Simulation summary

r²SCAN run on lanthanum iridium gallium antimonide La2Ir4Ga3Sb (P-4m2) finished: K0 = 144 GPa
r²SCAN run on La-Pd-Cu-Zn compound LaPdCuZn (R3m) finished: K0 = 80 GPa